Simulation summary

Q: What does DFT-PBEsol give for V$_{3}$CN$_{2}$ (space group Immm)?
A: The formation energy is -0.97 eV/atom.

Task: estimate the r2SCAN+SOC result for Hf5CN4 (space group C2/m) (remark: doubtful: it includes the strain energy of another functional's geometry).
Answer: formation energy -1.77 eV/atom

Task: estimate the DFT-r2SCAN result for LaAg3Zn2 (space group P6/mmm).
Answer: formation energy -0.23 eV/atom

Task: estimate the DFT-r2SCAN result for Sc$_{2}$NiPt$_{9}$ (space group P4/mmm).
Answer: formation energy -0.76 eV/atom

Q: What does DFT-r2SCAN give for K$_{2}$SrBeI$_{4}$Br$_{2}$ (space group C2/c)?
A: The formation energy is -1.58 eV/atom.

Q: What does DFT-r2SCAN give for Mg4Zn3 (space group I4/mmm)?
A: The formation energy is -0.02 eV/atom.

Task: estimate the r2SCAN+rVV10 result for Sb(BF$_{4}$)F$_{4}$ (space group Cmcm).
Answer: formation energy -2.63 eV/atom

Q: What does DFT-r2SCAN give for La$_{3}$ThSi$_{8}$ (space group P6/mmm)?
A: The formation energy is -0.66 eV/atom.